When unstrained TiO2 (brookite, Pbca) is measured, the refractive index is 2.6 (at 589 nm, single listed value). When unstrained TiO2 (rutile, P42/mnm) is measured, the electronic permittivity is 7.33 (low temperature). According to r2SCAN, brookite TiO2 in No. 61 (+1.6% [001] uniaxial strain, lateral dimensions fixed) has a lowest optical phonon at the zone centre (negative if imaginary) of 111.6 cm⁻¹, a mean electronic relative permittivity of 6.325 and a long-wavelength refractive index (mean over directions) of 2.515.
At the PBEsol level, Ti5VC3N3 in No. 156 shows a bulk modulus of 292 GPa.
At the r2SCAN with HSE06 band edges level, a Co dopant on a Ta site in TaON in No. 12 (Wyck. 4i, x/a = 0.19, y/b = 0, z/c = 0.8) shows a zero phonon line (electron capture at charge -1) of 1.85 eV, a relaxation energy (electron capture at charge -1) of 0.54 eV, a mean phonon energy (electron capture at charge -1) of 78 meV, a lower bound on the Huang Rhys factor (electron capture at charge -1) of 6.9, a classical barrier to nonradiative capture (electron capture at charge -1) of 0.79 eV and an emission peak if radiative (electron capture at charge -1) of 1.31 eV.
According to r2SCAN+rVV10 with HSE06 band edges, an O dopant on a Se site in TeSe2 in No. 166 (in the growth regime where the defect forms most readily) has a formation energy with Fermi level at valence band top (charge +2) of 1.41 eV, a formation energy with Fermi level at valence band top (charge 0) of 0.73 eV, a formation energy with Fermi level at valence band top (charge -1) of 1.59 eV and a formation energy with Fermi level at valence band top (charge -2) of 2.20 eV.
At the r2SCAN+D4 level, C3H3IN2O3 in No. 11 (remark: doubtful) shows an electron effective mass of 6.83 m_e.
At the r2SCAN level, the (100) face of NiPt in No. 12 (terminated by Pt over Ni) shows a tensile surface stress averaged over directions of 3.0 N/m.
At the r2SCAN level, YAg4Au in No. 216 shows an interband ε2 (3 eV) of 9.6 and an interband ε2 (5 eV) of 4.2.
At the PBEsol level, the (010) surface of HfTa5Mn6 in Cmmm (6.5 Å film) shows a density of states within about 0.2 eV of the Fermi level of 1.062 states/eV per atom, a spin polarisation near the Fermi level of -32.78 % and a largest spin moment on one atom of 1.545 μB.
According to r2SCAN, Zr4PbC2Se in No. 187 has a density of 7.956 g/cm³, a mean distance to the nearest neighbour of 2.491 Å, a lattice constant a of 3.445 Å, a lattice constant c of 13.71 Å and a mean distance from the Pb site to its 12 nearest neighbours of 3.313 Å.
At the r2SCAN+rVV10 level, Sr2MgIr in No. 160 shows a colour CIELAB (L*) of 75, a colour CIELAB (a*) of 8, a colour CIELAB (b*) of -1 and a colour CIELAB (C*) of 8.
According to r2SCAN's bands fitted to HSE06's (with spin-orbit coupling), Zr2N2Se in No. 194 has a band gap of the bands used, in HSE06 with spin-orbit coupling of 1.11 eV.
At the HSE06 level, TiMo2CN2 in No. 156 shows a formation energy of -0.64 eV/atom.
At the r2SCAN level, SrCaCd2F8 in No. 119 shows an electron effective mass of 0.54 m_e.
According to r2SCAN, La2Co3 in No. 64 has a mean interband ε2 from 800 to 2500 nm of 37.
According to r2SCAN+U+rVV10, NiCo2O6 in No. 64 has an energy above hull of 188 meV/atom and a density of 5.06 g/cm³.
According to r2SCAN, Mg6CdHf(BO3)6 in R-3 has a density of 3.69 g/cm³, an energy above competing phases of 100 meV/atom and a cohesive energy of 6.05 eV/atom.
According to r2SCAN, ZrPd15In4 in No. 123 has an electrons per atom (filled shells, In 5p) of 1.9 and a band centre from the Fermi level (filled shells, In 5p) of -3.61 eV.
According to r2SCAN, PrMgPt in No. 189 has a bulk modulus of 81 GPa.
At the LDA level, rock-salt MgSe in Fm-3m (+4.5% biaxial strain in the (110) plane) shows a volume of 20.9 Å³/atom.
At the r2SCAN level, Ca2GaNbO6 in C2/m shows an electrons per atom (filled shells, O 2p) of 5.1 and a band centre from the valence band top (filled shells, O 2p) of -1.94 eV.
According to r2SCAN, YNbFe10 in No. 47 has a formation energy of 0.10 eV/atom.
At the r2SCAN+rVV10 level, PtIr2Te6 in No. 12 (remark: metallic, and in good metals electrons carry most of the heat) shows a bulk over shear modulus of 2.39, a longitudinal sound speed of 3.75 km/s, a transverse sound speed of 1.94 km/s, a mean sound speed of 2.17 km/s, a Debye temperature of 223 K and a minimum lattice thermal conductivity of 0.50 W/(m K).
According to r2SCAN+U, K2CuF4 in I4/mmm has a field gradient Vzz (K) of -0.87 ×10²¹ V/m², a field gradient's asymmetry (K) of 0.00, a quadrupole coupling size (K) of 1.26 MHz, a highest NQR line (K) of 0.631 MHz, a field gradient Vzz (Cu) of 28.5 ×10²¹ V/m² and a field gradient's asymmetry (Cu) of 0.00.
According to r2SCAN, CdZn2TeIBr3 in No. 44 has a magnetic moment of 0.00 μB/atom.